Calculated properties

| compound | symmetry | theory | isochoric heat capacity (50 K) [J/(mol K)] | isochoric heat capacity (100 K) [J/(mol K)] | isochoric heat capacity (200 K) [J/(mol K)] | isochoric heat capacity (298 K) [J/(mol K)] | isochoric heat capacity (600 K) [J/(mol K)] | isochoric heat capacity (1000 K) [J/(mol K)] |
|---|---|---|---|---|---|---|---|---|
| ordered FeSe$_{1.5}$S$_{0.5}$ | Pm, monoclinic | r2SCAN | 7.8 | 31.8 | 57.9 | 66.3 | 72.6 | 74.1 |